Calculated properties

Cs2S (space group Fm-3m) by r²SCAN+rVV10 → unit-cell volume 525.8 Å³, number of atoms in the cell 12, volume per atom 43.82 Å³
AlGa3As3N (space group R3m) by HSE → unit-cell volume (hexagonal axes, Z = 3) 475.6 Å³
Al3ScN4 (space group Pm) by PET-OMat-S+D3(BJ) (machine-learned potential) → unit-cell volume (8 atoms) 90.32 Å³
La2In2Zn2TeSe5 (space group Pm) by MACE-MPA-0 (machine-learned potential) → unit-cell volume 386.9 Å³, number of formula units Z 1
In2Co (space group I4/mcm) by PET-OMat-S (machine-learned potential) → unit-cell volume (Z = 4) 228.7 Å³
Sr2Y (space group R-3m) by GGA-PBEsol → unit-cell volume (hexagonal axes, 9 atoms) 377.6 Å³, volume per atom 41.96 Å³
Mn3Ge (space group P6_3/mmc) by GGA-PBEsol → unit-cell volume (8 atoms) 91.99 Å³
HfBaP2 (space group R-3m) by SevenNet-0 (machine-learned potential) → unit-cell volume (hexagonal axes, 12 atoms) 304.4 Å³
PbSnAu2Cu2O4 (space group C2) by HISS+SOC → unit-cell volume 321.8 Å³, number of atoms in the cell 20
Mo13PdS26 (space group P-3) by HSE06+D3 → unit-cell volume 1362 Å³, number of formula units Z 2
Ag3Pt (space group Pm-3m) by SevenNet-l3i5 (machine-learned potential) → unit-cell volume 69.07 Å³, number of atoms in the cell 4
MgCdAsCl (space group P3m1) by DFT-LDA → unit-cell volume (4 atoms) 105.8 Å³, volume per atom 26.46 Å³
SiO2S (space group R-3m) by r²SCAN → unit-cell volume (hexagonal axes, Z = 18) 1094 Å³
SnGeIn4Se8 (space group R3m) by MACE-MPA-0 (machine-learned potential) → unit-cell volume (hexagonal axes) 1217 Å³, number of atoms in the cell 42, volume per atom 28.98 Å³
W4V3NbZr4 (space group P2/m) by PET-OMAD-S (machine-learned potential) → unit-cell volume (12 atoms) 209.7 Å³, volume per atom 17.48 Å³
Cr2MgSe4 (space group Fd-3m) by r²SCAN+rVV10 → unit-cell volume (56 atoms) 1217 Å³
Sr4Br7Cl (space group P-43m) by PET-OMAD-S (machine-learned potential) → unit-cell volume 382.5 Å³, number of formula units Z 1
ZrCo2Ag (space group Pmma) by r²SCAN → unit-cell volume (Z = 2) 123.4 Å³
calcium metavanadate (CaV2O6) (space group C2/m) by r²SCAN → unit-cell volume (Z = 2) 255.7 Å³
Zn2STe (space group P-4m2) by GGA-PBE → unit-cell volume 98.14 Å³, number of atoms in the cell 4
EuCo2Ge2 (space group I4/mmm) by r²SCAN → unit-cell volume 164.7 Å³, number of formula units Z 2, volume per atom 16.47 Å³
ThSi2-type yttrium disilicide by r²SCAN → unit-cell volume 229.9 Å³, number of atoms in the cell 12, volume per atom 19.16 Å³
In4CdSb4S (space group R3m) by r²SCAN+D3(BJ)+SOC → unit-cell volume (hexagonal axes) 985.1 Å³, number of atoms in the cell 30
HCdOF (space group Pmn21) by GGA-PBEsol → unit-cell volume 91.54 Å³, number of atoms in the cell 8